DFT results

Compound  Symmetry  Theory  Result
CaMnRuAs2  I-4m2  r2SCAN  energy above hull 128 meV/atom; cohesive energy 4.17 eV/atom; states at Fermi level 0.47 per eV per atom; unenhanced Sommerfeld coefficient 5.55 mJ/(mol K²); density 6.17 g/cm³
NiCuZn  I4mm  r2SCAN  energy above hull 64 meV/atom; cohesive energy 3.44 eV/atom; states at Fermi level 0.35 per eV per atom; unenhanced Sommerfeld coefficient 2.46 mJ/(mol K²); density 8.95 g/cm³
MgCo4Zn8  I4/mmm  r2SCAN  energy above hull 32 meV/atom; cohesive energy 2.55 eV/atom; states at Fermi level 0.29 per eV per atom; unenhanced Sommerfeld coefficient 9.0 mJ/(mol K²); density 7.33 g/cm³
La2Rh3IrGa4  P-4m2  r2SCAN  energy above hull 0.0 meV/atom; cohesive energy 5.15 eV/atom; states at Fermi level 0.43 per eV per atom; unenhanced Sommerfeld coefficient 10.2 mJ/(mol K²); density 9.34 g/cm³; formation energy with spin-orbit coupling -0.879 eV/atom
CeVOSe2  C2/m  r2SCAN  energy above hull 0.0 meV/atom; cohesive energy 5.49 eV/atom; states at Fermi level 0.76 per eV per atom; unenhanced Sommerfeld coefficient 8.95 mJ/(mol K²); density 6.47 g/cm³
Sc3Se2  R-3m  r2SCAN  energy above hull 43 meV/atom; cohesive energy 4.85 eV/atom; states at Fermi level 0.50 per eV per atom; unenhanced Sommerfeld coefficient 5.90 mJ/(mol K²); density 4.45 g/cm³
Ni2Pd2SnSi  P4mm  r2SCAN  energy above hull 69 meV/atom; cohesive energy 4.70 eV/atom; states at Fermi level 0.19 per eV per atom; unenhanced Sommerfeld coefficient 2.70 mJ/(mol K²); density 9.26 g/cm³; formation energy with spin-orbit coupling -0.456 eV/atom
La2ScRh3Sb4  P-4m2  r2SCAN  energy above hull 106 meV/atom; cohesive energy 4.83 eV/atom; states at Fermi level 0.44 per eV per atom; unenhanced Sommerfeld coefficient 10.5 mJ/(mol K²); density 8.06 g/cm³; formation energy with spin-orbit coupling -0.984 eV/atom